NbMo$_3$Se$_8$ [Pmm2, No. 25] by r²SCAN+D3(BJ) => unit cell volume 249.1 Å³, number of atoms in the cell 12
RbCs$_2$K$_2$F$_5$ [C2/m, No. 12] by PBEsol => unit cell volume 448.2 Å³, number of formula units Z 2, volume per atom 22.41 Å³
Cs$_2$Zr$_{11}$Al$_3$Bi$_2$ [I4/mmm, No. 139] by r2SCAN => unit cell volume 1066 Å³, number of formula units Z 2
Ti$_4$Ir$_4$Si$_3$Ge [Pm, No. 6] by HSE06 => unit cell volume (12 atoms) 174.3 Å³, volume per atom 14.53 Å³